Calculated properties

With r²SCAN, we obtain for TiGa₂Al [I4̄m2] a states at the Fermi level of 0.34 per eV per atom.